orthorhombic ClK3OS3W (space group Pca21, orthorhombic) was studied in r²SCAN+rVV10, where its calculated lowest direct bandgap including spin-orbit interaction equals 2.76 eV. Within DFT (r2SCAN), KHf2(AsO4)3 (space group R-3c) is found to have a calculated lowest direct bandgap including spin-orbit interaction of 5.07 eV. Within DFT (r2SCAN), AcCrO4F (space group C2/m) is found to have a calculated lowest direct bandgap including spin-orbit interaction of 3.08 eV. Within DFT (r2SCAN), monoclinic thallium(I) metaphosphate (space group P21/c, monoclinic) is found to have a calculated lowest direct bandgap including spin-orbit interaction of 4.31 eV. Ca2ScTaN4 (space group P2/m) was studied in DFT (r2SCAN), where its calculated lowest direct bandgap including spin-orbit interaction equals 0.27 eV. Within r²SCAN+rVV10, monoclinic C7H7IO2 (space group P21, monoclinic) is found to have a calculated lowest direct bandgap including spin-orbit interaction of 2.33 eV. HgCdSe2 (space group I-42d) was studied in r²SCAN+rVV10, where its calculated lowest direct bandgap including spin-orbit interaction equals 0.06 eV. Within DFT (r2SCAN), TlBi2GaO6 (space group R3) is found to have a calculated lowest direct bandgap including spin-orbit interaction of 2.69 eV.